Calculated properties

GaGe$_{2}$Br$_{4}$Cl$_{3}$ [P$\bar{1}$, No. 2]
functional: r2SCAN+D4
cell volume V: 614.2 Å³
number of formula units Z: 2
volume per atom: 30.71 Å³

ZrTiCu [P4/nmm, No. 129]
functional: HSE06
cell volume V: 104.8 Å³
number of atoms in the cell: 6
volume per atom: 17.46 Å³

Li$_{2}$AuCl [Fm$\bar{3}$m, No. 225]
functional: PBEsol
cell volume V (16 atoms): 278.7 Å³
volume per atom: 17.42 Å³

SnPbO3 [Pm-3m]
functional: PBEsol
cell volume V (5 atoms): 75.21 Å³

InAlTe$_{2}$ [C2/m, No. 12]
functional: HSE06
cell volume V: 624.7 Å³
number of formula units Z: 4

AuZn2Ge [P4/mmm]
functional: PET-OMAD-S (machine-learned potential)
cell volume V (4 atoms): 63.77 Å³

Sr$_{4}$ZnTl [P4/mmm, No. 123]
functional: PBEsol
cell volume V (6 atoms): 222.1 Å³

HfZr$_{3}$O$_{8}$ [Amm2, No. 38]
functional: rev-vdW-DF2
cell volume V: 269.3 Å³
number of atoms in the cell: 24

TaNb$_{2}$CN$_{2}$ [Imm2, No. 44]
functional: r²SCAN
cell volume V: 131.8 Å³
number of formula units Z: 2

Mn$_{3}$Fe$_{2}$Co$_{2}$ [R$\bar{3}$m, No. 166]
functional: r²SCAN
cell volume V (hexagonal axes): 212.7 Å³
number of formula units Z: 3
volume per atom: 10.13 Å³

AlSnTe3 [P-31m]
functional: rVV10
cell volume V: 332.6 Å³
number of atoms in the cell: 10

Ti$_{2}$Mo$_{2}$Se$_{5}$Te$_{3}$ [P3m1, No. 156]
functional: r2SCAN+rVV10
cell volume V (12 atoms): 280.5 Å³

Pb$_{3}$SnTi$_{2}$O$_{9}$ [P4/mmm, No. 123]
functional: PBEsol
cell volume V (Z = 1): 193.8 Å³

B1 LuN
functional: r²SCAN
cell volume V (8 atoms): 106.3 Å³

LaLu$_{2}$BiO$_{6}$ [Pmn2$_{1}$, No. 31]
functional: r²SCAN
cell volume V (Z = 2): 291.6 Å³

Mn2SiO4 [Cmcm]
functional: r²SCAN
cell volume V: 383.6 Å³
number of atoms in the cell: 28
volume per atom: 13.70 Å³